Calculated properties

r²SCAN+U gives NaMn2H2Si3BO11 (space group P-1) a convex hull distance ΔE<sub>hull</sub> of 0.0 meV atom⁻¹ and a mass per unit volume of 3.18 g/cm3.
DFT-r2SCAN predicts that Na<sub>3</sub>Y<sub>3</sub>(BO<sub>3</sub>)<sub>4</sub> (space group P6<sub>3</sub>mc) has a convex hull distance ΔE<sub>hull</sub> of 12 meV atom⁻¹, an E<sub>coh</sub> per atom of 6.38 eV/atom and a mass per unit volume of 3.16 g/cm3.
r²SCAN+rVV10 gives Tl<sub>12</sub>O<sub>5</sub>Se (space group C2/m) a convex hull distance ΔE<sub>hull</sub> of 27 meV atom⁻¹, an E<sub>coh</sub> per atom of 3.12 eV/atom, a mass per unit volume of 9.99 g/cm3 and a DFT+SOC formation energy of -0.536 eV/atom.
DFT-r2SCAN gives CsPbPdF6 (space group Imma) a convex hull distance ΔE<sub>hull</sub> of 30 meV atom⁻¹, an E<sub>coh</sub> per atom of 3.67 eV/atom, a mass per unit volume of 5.52 g/cm3 and a DFT+SOC formation energy of -2.200 eV/atom.
DFT-r2SCAN predicts that RbTbO<sub>2</sub> (space group R-3m) (remark: 4f levels left out) has a convex hull distance ΔE<sub>hull</sub> of 0.0 meV atom⁻¹ and a mass per unit volume of 6.63 g/cm3.
r²SCAN+U gives NaCaPuCl<sub>6</sub> (space group P-31c) a convex hull distance ΔE<sub>hull</sub> of 22 meV atom⁻¹ and a mass per unit volume of 3.32 g/cm3.
r²SCAN+rVV10 gives K2InSn2Cl7 (space group Imm2) a convex hull distance ΔE<sub>hull</sub> of 119 meV atom⁻¹, an E<sub>coh</sub> per atom of 3.19 eV/atom, a mass per unit volume of 2.81 g/cm3 and a DFT+SOC formation energy of -1.464 eV/atom.
DFT-r2SCAN gives Rb<sub>2</sub>NiIO<sub>6</sub> (space group C2/m) a convex hull distance ΔE<sub>hull</sub> of 69 meV atom⁻¹, an E<sub>coh</sub> per atom of 3.49 eV/atom, a mass per unit volume of 4.51 g/cm3 and a DFT+SOC formation energy of -1.038 eV/atom.
r²SCAN+rVV10 gives C24H16Cl2Cu2N2O2 (space group P-1) a convex hull distance ΔE<sub>hull</sub> of 236 meV atom⁻¹, an E<sub>coh</sub> per atom of 5.28 eV/atom and a mass per unit volume of 1.96 g/cm3.
r²SCAN+rVV10 predicts that Gd<sub>4</sub>OsBr<sub>4</sub> (space group C2/c) has a convex hull distance ΔE<sub>hull</sub> of 0.0 meV atom⁻¹, an E<sub>coh</sub> per atom of 4.94 eV/atom, a mass per unit volume of 7.24 g/cm3 and a DFT+SOC formation energy of -1.419 eV/atom.
r²SCAN+rVV10 gives C6H6Cl2N2Pt (space group P21/c) a convex hull distance ΔE<sub>hull</sub> of 226 meV atom⁻¹, an E<sub>coh</sub> per atom of 4.81 eV/atom, a mass per unit volume of 3.08 g/cm3 and a DFT+SOC formation energy of -0.179 eV/atom.
DFT-r2SCAN predicts that LiGdSeS (space group R3m) has a convex hull distance ΔE<sub>hull</sub> of 4 meV atom⁻¹, an E<sub>coh</sub> per atom of 4.76 eV/atom and a mass per unit volume of 5.12 g/cm3.